Calculated properties

According to r2SCAN+rVV10 with HSE06 band edges, Mn on the Mg site in Mg2TeS (P3m1, no. 156) (Wyckoff position 1b at (1/3, 2/3, 0.44), growth conditions that minimize the defect formation energy) has a charge-state -1 formation energy (EF at the VB maximum) of 2.94 eV.
At the r2SCAN+D3(BJ) level, a two-dimensional (2D) nanosheet of indium gallium selenide InGaSe2 (P3m1, no. 156) (number of layers: 2) shows a cleavage energy of 0.26 J m-2.
According to r2SCAN meta-GGA, the V-Cu-Zn compound VCuZn6 (Amm2, no. 38) has a N_3d(EF) of V in states/(eV·V atom) of 0.93, a N_3d(EF) of Cu in states/(eV·Cu atom) of 0.074 and a N_3d(EF) of Zn in states/(eV·Zn atom) of 0.007.
According to r2SCAN+SOC, CB electrons in Ba2ZnSbN (P2_1/m, no. 11) (remark: The undoped crystal's own electrons and holes change the coefficient by 10 μV/K or more up to 10¹⁸ per cm³ at 600 K and up to 10¹⁹ at 900 K, and the second set's often at heavier doping and lower temperature too. Those values, of which some even have their sign reversed, hang on the gap, and on giving electrons and holes the same relaxation time. r2SCAN usually makes a gap too narrow. HSE06 gives these bands a gap of 0.96 eV) has a 300 K Seebeck coefficient when doped to 1e+18 carriers per cubic centimeter of -584 μV K⁻¹, a 300 K Seebeck coefficient when doped to 1e+19 carriers per cubic centimeter of -386 μV K⁻¹, a 300 K Seebeck coefficient when doped to 1e+20 carriers per cubic centimeter of -192 μV K⁻¹ and a 300 K Seebeck coefficient when doped to 1e+21 carriers per cubic centimeter of -50 μV K⁻¹.